According to r2SCAN+U+rVV10, triclinic V₂Te₂O₇F₂ in P-1 (at 300 K) has a grain-interior phonon thermal conductivity parallel to b at 100 nm grain size of 1.0 W/m·K. According to DFT (r2SCAN), tetragonal LaRuPtGe₂ in P4/nmm has a width of the hyperbolic frequency range of 0.00 eV and a mean imaginary part of the interband dielectric function from 800 to 2500 nm of 34.